First-principles data

| Compound | Space group | System | Theory | Remark | Result |
|---|---|---|---|---|---|
| ordered Cd0.5Zn0.5Se | Pmn21 | Li_Zn, under the most favorable growth conditions for the defect | r2SCAN+rVV10 with HSE06 band edges | - | defect formation energy of the 0 charge state for EF at the valence band edge 0.88 eV; defect formation energy of the -1 charge state for EF at the valence band edge 0.95 eV |
| Zn2Ge2As3P | C2 | Al_Zn, under the most favorable growth conditions for the defect | r2SCAN with HSE06 band edges | further charges may be stable | defect formation energy of the +1 charge state for EF at the valence band edge -0.12 eV; defect formation energy of the 0 charge state for EF at the valence band edge 1.22 eV |
| ZnBeTe2 | Pmn21 | F_Te, Wyckoff position 2a at (0, 0.1, 0.38), chemical potentials most favourable to the defect | r2SCAN+rVV10 with HSE06 band edges | - | defect formation energy of the +1 charge state for EF at the valence band edge 1.68 eV; defect formation energy of the 0 charge state for EF at the valence band edge 3.04 eV; defect formation energy of the -1 charge state for EF at the valence band edge 3.56 eV; defect formation energy of the -2 charge state for EF at the valence band edge 5.84 eV; defect formation energy of the -3 charge state for EF at the valence band edge 8.34 eV |
| ordered CdTe0.75Se0.25 | Pmm2 | In_Cd, Wyckoff position 1a at (0, 0, 0), chemical potentials most favourable to the defect | r2SCAN+rVV10 with HSE06 band edges | - | defect formation energy of the +1 charge state for EF at the valence band edge -0.84 eV; defect formation energy of the 0 charge state for EF at the valence band edge 0.55 eV |
| AgPtO2 | P2/m | Cl_O, 2n position, fractional coordinates 0.41, 0.5, 0.77, decomposition products as chemical reservoirs | r2SCAN with HSE06 band edges | - | defect formation energy of the +1 charge state for EF at the valence band edge 1.27 eV; defect formation energy of the 0 charge state for EF at the valence band edge 2.89 eV; defect formation energy of the -1 charge state for EF at the valence band edge 4.57 eV |
| ordered ZnSe0.5S0.5 | R3m | N_S, under the most favorable growth conditions for the defect | r2SCAN with HSE06 band edges | - | defect formation energy of the +1 charge state for EF at the valence band edge 3.26 eV; defect formation energy of the 0 charge state for EF at the valence band edge 2.73 eV; defect formation energy of the -1 charge state for EF at the valence band edge 2.83 eV |
| ordered Hg0.25Zn0.75Te | Pmn21 | Zn_i, under the most favorable growth conditions for the defect | r2SCAN+rVV10 with HSE06 band edges | further charges may be stable | defect formation energy of the +2 charge state for EF at the valence band edge 0.98 eV; defect formation energy of the +1 charge state for EF at the valence band edge 1.65 eV; defect formation energy of the 0 charge state for EF at the valence band edge 2.43 eV |
| tungsten trioxide (WO3) | P21/c | F_O, crystallographic site 4e at (0.04, 0.54, 0.28), synthesis conditions most favoring the defect | r2SCAN with HSE06 band edges | further charges may be stable | defect formation energy of the +1 charge state for EF at the valence band edge -2.93 eV |
| BaAl2Sb2O7 | R32 | Sb_Al, under the most favorable growth conditions for the defect | r2SCAN with HSE06 band edges | further charges may be stable | defect formation energy of the +2 charge state for EF at the valence band edge -1.45 eV; defect formation energy of the +1 charge state for EF at the valence band edge -0.36 eV; defect formation energy of the 0 charge state for EF at the valence band edge 1.14 eV |
| ordered Sr0.5Ca0.5P | P-62m | V_Sr, under the most favorable growth conditions for the defect | r2SCAN+rVV10 with HSE06 band edges | - | defect formation energy of the -2 charge state for EF at the valence band edge 3.36 eV |
| wurtz-kesterite copper zinc silicon sulfide | - | Mg_Cu, Wyckoff position 2a at (0, 0.15, 0), chemical potentials most favourable to the defect | r2SCAN with HSE06 band edges | further charges may be stable | defect formation energy of the +1 charge state for EF at the valence band edge -0.41 eV; defect formation energy of the -1 charge state for EF at the valence band edge 4.78 eV |
| Sb8Se3S9 | P-1 | S on Se's site, site 2i at 0.1 0.87 0.94, in the growth that favours it most | r2SCAN+rVV10 with HSE06 band edges | further charges may be stable | defect formation energy of the 0 charge state for EF at the valence band edge -0.04 eV |
| SrCuScS3 | Cmcm | Mg on Cu's site, in the growth that favours it most | r2SCAN with HSE06 band edges | - | defect formation energy of the +1 charge state for EF at the valence band edge -0.14 eV; defect formation energy of the 0 charge state for EF at the valence band edge 1.72 eV |
| 4H-silicon carbide | - | Mo_Si, Wyckoff position 2a at (0, 0, 0), chemical potentials most favourable to the defect | r2SCAN with HSE06 band edges | - | defect formation energy of the +2 charge state for EF at the valence band edge 1.38 eV; defect formation energy of the +1 charge state for EF at the valence band edge 2.19 eV; defect formation energy of the 0 charge state for EF at the valence band edge 3.56 eV; defect formation energy of the -1 charge state for EF at the valence band edge 6.84 eV; defect formation energy of the -2 charge state for EF at the valence band edge 10.57 eV |
| KAg5S3 | P-62c | V_S, 6h position, fractional coordinates 0.09, 0.87, 0.25, optimal growth conditions for forming this defect | r2SCAN with HSE06 band edges | further charges may be stable | defect formation energy of the +2 charge state for EF at the valence band edge 1.98 eV; defect formation energy of the +1 charge state for EF at the valence band edge 1.14 eV; defect formation energy of the 0 charge state for EF at the valence band edge 1.49 eV |
| BaSi4O9 | P-6c2 | C on O's site, site 6k at 0.4 0.26 0.25, in the growth that favours it most | r2SCAN with HSE06 band edges | further charges may be stable | defect formation energy of the +1 charge state for EF at the valence band edge 3.25 eV; defect formation energy of the 0 charge state for EF at the valence band edge 4.20 eV; defect formation energy of the -1 charge state for EF at the valence band edge 7.20 eV |
| CdPtGeO5 | C2/c | V_O, Wyckoff position 8f (0.11, 0.21, 0.62), chemical potentials set by the host's decomposition products | r2SCAN with HSE06 band edges | further charges may be stable | defect formation energy of the 0 charge state for EF at the valence band edge 2.40 eV; defect formation energy of the -1 charge state for EF at the valence band edge 4.00 eV; defect formation energy of the -2 charge state for EF at the valence band edge 6.23 eV |
| chalcopyrite copper gallium telluride | - | Ni_Cu, under the most favorable growth conditions for the defect | r2SCAN+rVV10 with HSE06 band edges | - | defect formation energy of the +1 charge state for EF at the valence band edge 0.26 eV; defect formation energy of the 0 charge state for EF at the valence band edge 0.55 eV; defect formation energy of the -1 charge state for EF at the valence band edge 1.34 eV |
| Cu2MgSiTe4 | I-42m | Zn_Cu, under the most favorable growth conditions for the defect | r2SCAN+rVV10 with HSE06 band edges | further charges may be stable | defect formation energy of the +1 charge state for EF at the valence band edge -0.10 eV; defect formation energy of the 0 charge state for EF at the valence band edge 1.42 eV |
| CoGeTe | Pbca | H_i, under the most favorable growth conditions for the defect | r2SCAN with HSE06 band edges | - | defect formation energy of the +1 charge state for EF at the valence band edge 1.02 eV; defect formation energy of the 0 charge state for EF at the valence band edge 1.80 eV |
| bismuth silicon oxide (Bi12SiO20) | I23 | H_i, under the most favorable growth conditions for the defect | r2SCAN with HSE06 band edges | - | defect formation energy of the +1 charge state for EF at the valence band edge -1.47 eV; defect formation energy of the -1 charge state for EF at the valence band edge 4.17 eV |
| ZnBeSi2N4 | I-4 | Al_Zn, under the most favorable growth conditions for the defect | r2SCAN with HSE06 band edges | - | defect formation energy of the +1 charge state for EF at the valence band edge -2.92 eV; defect formation energy of the 0 charge state for EF at the valence band edge 1.79 eV |
| monazite-type bismuth arsenate | - | As_i, under the most favorable growth conditions for the defect | r2SCAN with HSE06 band edges | - | defect formation energy of the -1 charge state for EF at the valence band edge 7.14 eV |
| hafnium tetraiodide (HfI4) | C2/c | Te_I, 8f site at (0.17, 0.12, 0.37), most favorable growth conditions for the defect | r2SCAN+rVV10 with HSE06 band edges | - | defect formation energy of the +1 charge state for EF at the valence band edge 0.72 eV; defect formation energy of the 0 charge state for EF at the valence band edge 1.41 eV; defect formation energy of the -1 charge state for EF at the valence band edge 2.67 eV |